r²SCAN run on La5Pd5Au2 [C2/m, No. 12] finished: states at the Fermi level = 0.65 per eV per atom